Simulation summary

Ca3CdBr6Cl2 in C2/m by r2SCAN+rVV10 => electron DOS mass m_de 0.54 m_e, N_c at 300 K 1e+19 cm^-3, energy of the next conduction band above the lowest one 1.41 eV, effective mass (holes) 3.7 m_e, m_dh* 5.0 m_e, VB effective density of states at 300 K 2.8e+20 cm^-3
BaCsPSe4 in P21/m, no. 11 by r2SCAN+rVV10 => electron DOS mass m_de 0.73 m_e, N_c at 300 K 1.6e+19 cm^-3, energy of the next conduction band above the lowest one 0.53 eV, effective mass (holes) 1.0 m_e, m_dh* 2.5 m_e, VB effective density of states at 300 K 9.9e+19 cm^-3